{"formula": "Rh₃IrGa₄", "sg": "#123", "xc": "r2SCAN meta-GGA", "bulk modulus [GPa]": 219}
{"formula": "Fe₃GaGeTe₃", "sg": "#164", "xc": "r2SCAN meta-GGA", "bulk modulus [GPa]": 31}
{"formula": "HfNiRhAu", "sg": "#47", "xc": "r2SCAN meta-GGA", "bulk modulus [GPa]": 206}
{"formula": "La₃Rh₃Si₂", "sg": "#62", "xc": "r2SCAN meta-GGA", "bulk modulus [GPa]": 72}
{"formula": "BaLuPd₂Ga₂", "sg": "#164", "xc": "PET-MAD-S 1.6 (machine-learned potential)", "bulk modulus [GPa]": 66}
{"formula": "Ag₁₈RuN₆Se₅O₁₈", "sg": "#143", "xc": "r2SCAN meta-GGA", "bulk modulus [GPa]": 54}
{"formula": "Fe3Ni8", "sg": "C2/m", "xc": "r2SCAN meta-GGA", "bulk modulus [GPa]": 208}
{"formula": "MgNiMn₃O₈", "sg": "#166", "xc": "r2SCAN+U", "bulk modulus [GPa]": 118}
{"formula": "ZrAu2Al", "sg": "P63/mmc", "xc": "GGA-PBEsol", "bulk modulus [GPa]": 153}
{"formula": "Li₂TlGaSe₄", "sg": "#82", "xc": "r2SCAN+rVV10", "bulk modulus [GPa]": 37}
{"formula": "Sr3La3ScTe8", "sg": "R-3m", "xc": "r2SCAN+rVV10", "bulk modulus [GPa]": 41}
{"formula": "Mo₆SnSi", "sg": "#123", "xc": "r2SCAN meta-GGA", "bulk modulus [GPa]": 235}
{"formula": "YZn₄", "sg": "#63", "xc": "r2SCAN meta-GGA", "bulk modulus [GPa]": 85}
{"formula": "Mo2TeSe3", "sg": "P3m1", "xc": "r2SCAN+rVV10", "bulk modulus [GPa]": 48}
{"formula": "Hg₂Mg₃Se₅", "sg": "#160", "xc": "SevenNet-0 (machine-learned potential)", "bulk modulus [GPa]": 45}
{"formula": "KMnO₄", "sg": "#62", "xc": "r2SCAN meta-GGA", "bulk modulus [GPa]": 21}